DFT results

Formula & Symmetry & System & Method & Remark & Result \\
\hline
Ti$_{8}$Si & Fmmm & - & r²SCAN & - & max. atomic moment 0.68 μ_B; saturation magnetization 0.04 T; magnitude of the spin polarisation of the Fermi-level density of states 10 %; energy of the lowest non-ferromagnetic order relative to the ferromagnetic state -19 meV per magnetic atom \\
Li$_{3}$Ge$_{2}$Cl$_{7}$ & Cmc2$_{1}$ & - & HSE06 & - & computed minimum direct energy gap 4.47 eV; computed energy gap including spin-orbit interaction 4.33 eV \\
CoRhY$_{2}$Zn & No. 44 & - & r²SCAN & - & largest local spin moment inside an integration sphere 1.27 μ_B \\
skippenite (Bi2TeSe2) & R-3m & holes & r2SCAN+SOC & The undoped crystal's own electrons and holes change the coefficient by 10 μV/K or more up to 10¹⁹ per cm³ at 300 K, up to 10²⁰ at 600 K and up to 10²⁰ at 900 K, and the second set's often at heavier doping and lower temperature too. Those values, of which some even have their sign reversed, hang on the gap, and on giving electrons and holes the same relaxation time. r2SCAN usually makes a gap too narrow. HSE06 gives these bands a gap of 0.19 eV & Seebeck coefficient S at T = 300 K and doping concentration 1e+18 cm⁻³ 75 μV K⁻¹; Seebeck coefficient S at T = 300 K and doping concentration 1e+19 cm⁻³ 302 μV K⁻¹; Seebeck coefficient S at T = 300 K and doping concentration 1e+20 cm⁻³ 148 μV K⁻¹; Seebeck coefficient S at T = 300 K and doping concentration 1e+21 cm⁻³ 53 μV K⁻¹ \\
BeSnAsP & I212121 & - & r²SCAN & - & bulk modulus K 73 GPa \\
TiBeB(0001) surface & P6$_{3}$/mmc & - & r²SCAN & - & surface energy γ 2.83 J/m² \\
RhSbP & P2$_{1}$/c & P vacancy defect (VP) & DD-RSH-CAM & - & (0/-) thermodynamic transition level above the valence band edge 0.00 eV; (0/-) thermodynamic transition level below the conduction band edge 0.46 eV \\
MnGeO & P1 & - & r²SCAN & - & resistivity × MFP, worst axis 259 ×10⁻¹⁶ Ω m² \\
La$_{5}$Sn$_{3}$S & P6$_{3}$/mcm & - & r²SCAN & - & site-resolved magnetic moment (Sn) -0.04 μ_B \\
Y3In4 & R-3 & - & r²SCAN & - & formation energy from the elements -0.58 eV per atom \\
Ca$_{2}$NiPd$_{3}$Sn$_{4}$ & P$\bar{4}$m2 & - & r²SCAN & - & resistivity × MFP, worst axis 37.0 ×10⁻¹⁶ Ω m² \\
silver aluminum selenide & P$\bar{4}$m2 & holes & r2SCAN+SOC & - & max. power factor/τ (T = 300 K) 26 ×10¹⁰ W/(m K² s); max. power factor/τ (T = 600 K) 57 ×10¹⁰ W/(m K² s); max. power factor/τ (T = 900 K) 74 ×10¹⁰ W/(m K² s) \\